## VRuSrO6 in P3
r2SCAN meta-GGA results
phonon entropy at 50 K: 14.4 J/(mol K)
phonon entropy at 100 K: 47.7 J/(mol K)
phonon entropy at 200 K: 118.8 J/(mol K)
phonon entropy at 298 K: 179.1 J/(mol K)
phonon entropy at 600 K: 313.2 J/(mol K)
phonon entropy at 1000 K: 422.1 J/(mol K)